Calculated properties

According to HSE06, a (110)-oriented Mg2PdO4 surface (Cmmm, orthorhombic) (top layer half a plane of Mg, then 2 O, from the bulk band edges) has a VBM depth below vacuum of 4.61 eV.

At the r2SCAN+U level, a (210)-oriented cubic perovskite KNiF3 surface (top layer NiF2, then KF, from the bulk band edges) shows a VBM depth below vacuum of 7.07 eV.

At the HSE06 level, the (120) surface of Ag2MgGeS4 (Pmn21) (ending in AgS over Mg, S and S, from the bulk band edges) shows a VBM depth below vacuum of 6.16 eV.

According to HSE06, a (10-10)-oriented hexagonal antiperovskite Ba3SbN surface (top layer Sb, then Ba, from the bulk band edges) has a VBM depth below vacuum of 3.37 eV.

According to r²SCAN, a (0001)-oriented Al4Si4C7 surface (P-3m1, trigonal) has a VBM depth below vacuum of 3.20 eV.

At the HSEsol level, a (11-20)-oriented MgAs2O6 surface (P-31m, trigonal) (9.6 Å film) shows a VBM depth below vacuum of 8.93 eV.

At the r2SCAN+rVV10 level, a (011)-oriented C12H12BIN8Pb surface (P-1, triclinic) (top layer I (out of CNH3I), then H, Pb, C (out of C2H), N, half a plane of H, CH (out of C2H), NH, C, C2N, CNH3 (out of CNH3I) and CH, from the bulk band edges) shows a VBM depth below vacuum of 5.39 eV.

According to r²SCAN, a (11-24)-oriented Ba3(BO3)P surface (P6_3/mmc, hexagonal) (top layer O, then Ba, from the bulk band edges) (remark: The ionisation energy lies outside the usual range, so it may be wrong) has a VBM depth below vacuum of 1.68 eV.

At the HSE06 level, the (100) surface of CoCr2Se4 (C2/m) (ending in Cr over Se, from the bulk band edges) shows a VBM depth below vacuum of 6.93 eV.

According to HSE06, a (100)-oriented MgGa2GeN4 surface (I-42m, tetragonal) (4.6 Å film) has a VBM depth below vacuum of 6.16 eV.

According to r2SCAN+rVV10, a (001)-oriented Hg3ZrS2Cl6 surface (P2_1/c, monoclinic) (top layer Hg, then SCl, from the bulk band edges) has a VBM depth below vacuum of 7.22 eV.

According to r²SCAN, the (30-1) surface of ZnBeSe2 (Cm) (ending in Se over Zn2Be2Se3, from the bulk band edges) has a VBM depth below vacuum of 5.93 eV.

At the HSE06 level, a (001)-oriented Nb2RuPtSn2 surface (I-42d, tetragonal) (top layer Nb2Sn2, then RuPt, from the bulk band edges) shows a VBM depth below vacuum of 4.88 eV.

At the LDA level, the (110) surface of K2Li2SnTe4 (Fmm2) (8.6 Å film) shows a VBM depth below vacuum of 5.65 eV.

According to HSE06, a (111)-oriented BaGa2B2O7 surface (Cmcm, orthorhombic) (top layer half a plane of O, then GaB, O, O, half a plane of O and BO, from the bulk band edges) has a VBM depth below vacuum of 8.60 eV.

At the r2SCAN+U level, a (001)-oriented Sr3Fe2O5Cl2 surface (I4/mmm, tetragonal) (top layer Cl, then Sr, from the bulk band edges) shows a VBM depth below vacuum of 5.99 eV.

According to HSE06, a (011)-oriented Cs2MnSnTe4 surface (Fddd, orthorhombic) (top layer Cs, then Te, from the bulk band edges) has a VBM depth below vacuum of 4.38 eV.

According to HSE06, the (001) surface of tetragonal SrZrO3 (I4/mcm) (ending in ZrO2 over SrO, from the bulk band edges) has a VBM depth below vacuum of 6.11 eV.

At the r2SCAN+rVV10 level, a (111)-oriented Rb2SnCl6 surface (Fm-3m, cubic) (top layer RbCl3, then Sn, from the bulk band edges) shows a VBM depth below vacuum of 7.14 eV.

At the HSE06 level, the (10-10) surface of beta-MoSi2 (P6222) (ending in 2 Si over Si, from the bulk band edges) shows a VBM depth below vacuum of 4.45 eV.

According to HSE06, a (001)-oriented C12H10Cl3N2Sb surface (P-1, triclinic) (top layer Cl, then H2Cl, from the bulk band edges) has a VBM depth below vacuum of 6.59 eV.

At the r²SCAN level, a (10-10)-oriented AuRhO2 surface (P6_3/mmc, hexagonal) (13.3 Å film) shows a VBM depth below vacuum of 4.98 eV.

According to HSE12, an ultrathin sheet of CaHI has a VBM depth below vacuum of 7.38 eV.

At the HSE06 level, a (10-11)-oriented Co3Sb4O6F6 surface (R3, rhombohedral) (top layer Sb, then O (out of OF) and OF, from the bulk band edges) shows a VBM depth below vacuum of 6.16 eV.